According to DFT (r2SCAN), cubic MoMnAs in F-43m, cubic has a C11 of 357 GPa, a C12 of 151 GPa and a C44 of 87.7 GPa.
At the DFT (PBEsol) level, rhombohedral Y<sub>2</sub>Sc<sub>2</sub>AlN<sub>5</sub> in R3m, rhombohedral ([1-100] axis strained uniaxially by +1%) shows a lowest zone-center optical phonon frequency (negative if imaginary) of 102.3 cm^-1.
At the r2SCAN+rVV10 level, the (101) surface of MoFe4 in I4/m (7.9 Å film) (remark: doubtful) shows a DOS within ~0.2 eV of E<sub>F</sub> of 0.632 states/eV per atom, a DOS spin polarization near E<sub>F</sub> of 1.55 % and a highest spin moment of any atom of 2.978 μ_B.
According to r2SCAN+rVV10, orthorhombic Cu<sub>2</sub>CdSnTe<sub>2</sub>S<sub>2</sub> in Fmm2, orthorhombic (temperature: 300 K) has a lattice thermal conductivity κ<sub>L</sub> of an individual 100 nm crystallite along the a axis of 2.5 W/mK, a grain-interior phonon thermal conductivity parallel to b at 100 nm grain size of 2.1 W/mK and a grain-interior phonon thermal conductivity parallel to c at 100 nm grain size of 1.2 W/mK.
At the DFT (r2SCAN) level, AgIn3 in Pm-3m shows a reflectance (λ = 450 nm) of 81 %, a reflectance (λ = 550 nm) of 85 %, a reflectance (λ = 633 nm) of 83 % and a reflectance (λ = 650 nm) of 82 %.
At the hybrid DFT (HSE06) level, the trigonal BaSbAsO<sub>6</sub>(11-20) surface in P312, trigonal (slab thickness = 10.3 Å) shows a surface energy σ of 0.8 J/m2.
According to r2SCAN+U+rVV10, tetragonal Rb<sub>2</sub>NiO<sub>2</sub> in I4/mmm, tetragonal has a maximum local magnetic moment of 1.35 μ_B, a magnetic polarization J of 0.00 T and a ferromagnetic stabilization energy relative to the lowest competing magnetic order of -4 meV per magnetic atom.
According to PET-OMAD-S (machine-learned potential), tetragonal Ca<sub>2</sub>AgInSe<sub>4</sub> in I-42m, tetragonal has a lowest zone-center optical phonon frequency (negative if imaginary) of 40.28 cm^-1, an average lattice thermal conductivity at 300 K of 0.673 W/mK, a phonon thermal conductivity κ<sub>ph</sub> in the plane normal to c at 300 K of 0.792 W/mK, a lattice contribution to the c-axis thermal conductivity at 300 K of 0.436 W/mK and a mean κ<sub>lat</sub> of the monoisotopic crystal at T = 300 K of 0.674 W/mK.
According to DFT (r2SCAN), tetragonal Sc<sub>4</sub>GeS<sub>3</sub> in I4/mmm, tetragonal has a shear modulus G of 66.4 GPa, a Young's modulus of elasticity of 162 GPa, a Poisson's ratio σ of 0.22, a theoretical density of 3.90 g/cm3, a bulk modulus (K) of 97.6 GPa and an A<sub>U</sub> of 0.51.
According to DFT (r2SCAN), the (001) surface of Sc2IrPt in P4/mmm (ending in Sc over Ir) has an electron work function of 3.8 eV.
According to hybrid DFT (HSE06), hexagonal EuSnSi<sub>3</sub>O<sub>9</sub> in P-6c2, hexagonal has a calculated energy gap of 2.3 eV.
At the r2SCAN+rVV10 with HSE06 band edges level, Cd vacancy in Mg3CdTe4 in P-4m2 (remark: further charges may be stable) shows an E<sub>ZPL</sub> (electron capture, initial charge -1) of 1.32 eV, a relaxation energy for electron capture in charge state -1 of 0.42 eV, an avg. phonon energy (e⁻ capture at q = -1) of 20 meV, a lower limit on the Huang–Rhys factor for electron capture by a center of charge -1 of 20.3, a classical nonradiative multiphonon (NMP) barrier for electron capture in charge state -1 of 0.50 eV and a PL peak position for radiative electron capture by the -1 charge state of 0.91 eV.